formula; symmetry; system; functional; energy relative to the Cmmm ordering [meV/atom]
orthorhombic Pb4SSeTe2; Imma, #74; Imma order with 46% unlike pairs; r2SCAN; -42.68